Computed values

| compound | symmetry | system | method | result |
|---|---|---|---|---|
| N3NbSr2 | C2/c | La_{Sr} center, frac. coords [0.23, 0.12, 0.42], Wyckoff symbol 8f | r²SCAN with HSE06 band edges | unpaired-electron count n_unp at a net charge of +1 0.00; unpaired-electron count n_unp at a net charge of 0 1; unpaired-electron count n_unp at a net charge of -1 0.00 |
| AgAsCa2Ni2O12V2 | P21/c | - | r²SCAN+U | density ρ 4.49 g/cm^3; energy above the lowest-energy combination of other phases 24 meV per atom |
| CaLaNi10 | Pmmm | - | r2SCAN | La quadrupolar coupling constant CQ (absolute value) 32.2 MHz; highest-frequency La NQR line 6.89 MHz |
| Ga3GeLa2Zn4 | P-4m2 | - | r2SCAN | mean Bader basin volume V_Bader of La 22.9 Å^3; mean Bader basin volume V_Bader of Zn 17.0 Å^3; mean Bader basin volume V_Bader of Ga 20.0 Å^3; mean Bader basin volume V_Bader of Ge 21.9 Å^3 |
| Ca3Ga3O14SbSi2 | P321 | - | r2SCAN | C11 162 GPa; C12 84.9 GPa; C13 81.4 GPa; C33 232 GPa; C44 32.7 GPa; C14 1.7 GPa |
| B2LuRu | Pnma | - | r2SCAN | Lu 5d partial density of states at the Fermi level per eV per Lu atom 0.38; Lu 4f partial density of states at the Fermi level per eV per Lu atom 0.016; Ru 4d partial density of states at the Fermi level per eV per Ru atom 1.19; B 2p partial density of states at the Fermi level per eV per B atom 0.29 |
| MoNi | P21/m | - | LDA | N(E) within ~0.2 eV of EF 0.873 states/eV per atom |
| AgTaO3 | P4/mbm | holes | r²SCAN+SOC | peak thermoelectric power factor per relaxation time at 300 K 15 ×10¹⁰ W/(m K² s); peak thermoelectric power factor per relaxation time at 600 K 38 ×10¹⁰ W/(m K² s); peak thermoelectric power factor per relaxation time at 900 K 45 ×10¹⁰ W/(m K² s) |